First-principles data

formula  symmetry  theory  result
Ca-In compound Ca3In  P63/mmc  DFT (r2SCAN)  total magnetic moment per formula unit 0.85 μB
CsCl-type CoFe  -  DFT (PBE)  total magnetic moment 4.61 μB per formula unit